Computed values

r²SCAN predicts that BeMg2Se2Te (P3m1, no. 156) has a bulk modulus of 53 GPa.

r²SCAN predicts that Ca3Au4Bi (R-3m, no. 166) has a bulk modulus of 56 GPa.